amorphous Zr50N35Ta10Si5 | r²SCAN (remark: a learned potential made the glass) | states at Fermi level: 0.43 per eV per atom | bare Sommerfeld coefficient: 1.2 ×10⁻⁴ k_B/K per atom
Co2AlSi, (110) film, about 8 Å thick (on the ordered crystal's own axes) | PBEsol+DMFT | electronic heat capacity coefficient γ: 14.084 mJ/(mol K²)
Bi15SbO24 (P1, No. 1) | a learned potential, harmonic, on a structure that the potential relaxed and DFT didn't | ratio of the lowest phonon gap's upper edge to its lower (1 if there is no gap) by a learned potential: 1.02 | zero-point energy by a learned potential: 52.2 meV per atom | vibrational entropy at 298 K by a learned potential: 1124 J/(mol K)
Mg4HfNb3N8 (R-3m, No. 166) | r²SCAN | energy above hull: 85 meV/atom | cohesive energy: 5.74 eV/atom | states at Fermi level: 0.25 per eV per atom | unenhanced Sommerfeld coefficient: 9.3 mJ/(mol K²) | density: 6.52 g/cm³ | formation energy with spin-orbit coupling: -1.318 eV/atom
orthorhombic BaNi2P4 | r²SCAN | energy above hull: 0.0 meV/atom | cohesive energy: 4.32 eV/atom | states at Fermi level: 0.27 per eV per atom | unenhanced Sommerfeld coefficient: 4.48 mJ/(mol K²) | density: 5.12 g/cm³
Mg2LaAs2 (P-3m1, No. 164) | PET-OMAD-S (machine-learned potential) | lowest optical phonon at the zone centre (negative if imaginary): 111.5 cm⁻¹ | mean linear thermal expansion coefficient at 300 K: 9.114 10⁻⁶/K | mean Grüneisen parameter at 300 K: 0.962 | heat capacity at constant pressure at 300 K: 118.50 J/(mol K) | entropy at 298.15 K: 174.05 J/(mol K)
Pt2Co3Cu3 (C222, No. 21) | PBEsol+DMFT | electronic heat capacity coefficient γ: 155.76 mJ/(mol K²)
Ti6GaSb (Pm-3, No. 200) | r²SCAN | energy above hull: 18 meV/atom | cohesive energy: 4.56 eV/atom | states at Fermi level: 0.97 per eV per atom | unenhanced Sommerfeld coefficient: 18.32 mJ/(mol K²) | density: 5.83 g/cm³ | formation energy with spin-orbit coupling: -0.376 eV/atom